DFT results

formula, symmetry, system, functional, remark, result
orthorhombic Al5As3S3, Pmm2, "Mg substituting for Al, Wyckoff position 2g (0, 0.35, 0.03), chemical potential limit giving the lowest defect formation energy", r2SCAN with HSE06 band edges, further charges may be stable, defect formation energy E^f for a mid-gap Fermi level 0.92 eV
CaAl2As2O7, R32, -, r2SCAN, without LO-TO splitting, top zone-centre optical mode 1047 cm⁻¹
GaN with an a-Y0.6Ta0.4O1.9 overlayer, -, -, r2SCAN with hybrid band edges, a learned potential made the glass; this method failed a lab check: barrier for electrons, ΔE_c (insulator relative to the semiconductor) 1.629 eV
trigonal C8H2I3NO4Pb, P31, -, HSE06, -, calculated energy gap 3.25 eV